[r²SCAN] filled skutterudite CeFe4P12 (Im-3): magnetization M = 0.0 μB/atom
[HSE] rutile cobalt(II) fluoride: magnetization M = 0.0 μB/atom